First-principles data

With DFT-r2SCAN, we obtain for TiFeRuAl in P4/nmm a net moment of 0.00 μB per formula unit.
With r2SCAN+U, we obtain for CuFe₃Na₄O₈ in R3̄m a magnetic moment of 0.00 μB/formula unit.
Calculations on O₇SSi₂ in I4̄c2 with DFT-HSE06 yield a net moment per formula unit of 0.00 μB.
With DFT-r2SCAN, we obtain for GaSeZr in P4/nmm a total magnetic moment of 0.00 μB/formula unit.
Calculations on ZnGa2SiO6 in P42/nmc with DFT-r2SCAN yield a total magnetic moment per formula unit of 0.00 μB.
Calculations on o-MAX AlC₂Mo₂Ti with DFT-r2SCAN yield a net magnetic moment of 0.00 μB/formula unit.
With r2SCAN+rVV10, we obtain for CdAl₂Se₄ (cadmium aluminum selenide) in Fd3̄m a net magnetic moment per formula unit of 0.00 μB.
With DFT-r2SCAN, we obtain for VZn5Pt3 in Imm2 (remark: another spin order may be lower) a magnetic moment of 2.26 μB per formula unit.
With PBEsol+SOC, we obtain for Mn5Al in Cmmm a total magnetic moment per formula unit of 3.38 μB.
With DFT-PBEsol, we obtain for Fe₄Si₂Y in Pnnm (remark: the magnetic order is undecided) a magnetic moment of 0.00 μB/formula unit.
With r2SCAN+rVV10, we obtain for BaCu₄Pr₃ in P6̄m2 (remark: 4f moments left out) a magnetic moment per formula unit of 0.38 μB.
With DFT-r2SCAN, we obtain for B₄BaRh₆ in P6/mmm a magnetic moment of 0.00 μB per formula unit.